DFT results

Crystal	Symmetry	Functional	Result
Mg2VN3	Cc	DFT (r2SCAN)	unit cell volume 238.3 Å³; number of atoms in the cell 24; volume per atom 9.930 Å³
Ga3BAs4	R3m	GFN1-xTB (tight binding)	conventional cell volume (hexagonal axes) 509.6 Å³; number of formula units Z 3
ordered In0.75Al0.25As0.75P0.25	R3m	hybrid DFT (HSE06)	unit cell volume (hexagonal axes, 24 atoms) 631.7 Å³; volume per atom 26.32 Å³
CsFeI2Br	C2/m	DFT (r2SCAN)	unit-cell volume (Z = 4) 850.5 Å³; volume per atom 42.53 Å³
La3MgN	P4/mmm	PET-OMat-S (machine-learned potential)	cell volume V 135.1 Å³; number of atoms in the cell 5; volume per atom 27.02 Å³
ordered Y2ZnSn0.5Si0.5N4	Cm	PET-OMat-S+D3(BJ) (machine-learned potential)	unit cell volume 502.8 Å³; number of atoms in the cell 32
U4FeSi3	Pm	DFT (r2SCAN)	unit-cell volume (8 atoms) 169.2 Å³
Pb3Hf2SnO9	Pm	rSCAN	cell volume (15 atoms) 210.2 Å³
HfSi5N8	Pm	PET-OMat-S+D3(BJ) (machine-learned potential)	cell volume V 159.7 Å³; number of atoms in the cell 14; volume per atom 11.41 Å³
Hf2TiV3In2C2	Fmmm	DFT (r2SCAN)	unit cell volume (40 atoms) 609.8 Å³; volume per atom 15.25 Å³
mazorite (Ba3(PO4)2)	-	r²SCAN+rVV10	unit cell volume (hexagonal axes) 565.1 Å³; number of formula units Z 3
In3Ga2AlSb6	Cm	MACE-MPA-0+D3(BJ) (machine-learned potential)	cell volume V (Z = 2) 759.6 Å³; volume per atom 31.65 Å³
CoNiSi2	Pmc21	DFT (PBE)	conventional cell volume (Z = 2) 95.93 Å³
HfSn2O6	P21/c	r²SCAN+rVV10	cell volume V 869.0 Å³; number of atoms in the cell 72; volume per atom 12.07 Å³
BaAlSnH	P3m1	DFT (PBEsol)	conventional cell volume 93.62 Å³; number of formula units Z 1
BaPdSn2	Cmcm	DFT (PBEsol)	volume of the unit cell (Z = 4) 434.2 Å³; volume per atom 27.14 Å³